Q: What does PET-MAD-S 1.6 (machine-learned potential) give for orthorhombic Ra2PdO3 (space group Immm)?
A: The unit cell volume is 223.7 Å³ and the number of formula units Z is 2.

Q: What does DFT-HSE06 give for rhombohedral ordered Ga0.5Al0.5Sb (space group R3m)?
A: The unit cell volume (hexagonal axes, 12 atoms) is 349.6 Å³ and the volume per atom is 29.13 Å³.

Task: estimate the TM result for HgIn4Sb4S (space group R3m).
Answer: unit cell volume (hexagonal axes, Z = 3) 987.5 Å³

Task: estimate the MACE-MPA-0 (machine-learned potential) result for In3AlAs4 (space group Pmm2).
Answer: unit cell volume (8 atoms) 223.6 Å³